Calculated properties

CdH$_{2}$P$_{2}$O$_{7}$ (space group C2/c, monoclinic) | r2SCAN meta-GGA | hydrostatic bulk modulus: 53.1 GPa
Sc$_{6}$Ni$_{16}$Si$_{7}$ G-phase | r2SCAN meta-GGA | hydrostatic bulk modulus: 175 GPa
CuAsS$_{2}$ (space group Pnma, orthorhombic) | r²SCAN+rVV10 | hydrostatic bulk modulus: 44.2 GPa
Sr$_{3}$Ag (space group Pnma, orthorhombic) | r2SCAN meta-GGA | hydrostatic bulk modulus: 16.1 GPa
Ba$_{3}$ZnTiWO$_{9}$ (space group P6$_{3}$mc, hexagonal) | r2SCAN meta-GGA | hydrostatic bulk modulus: 123 GPa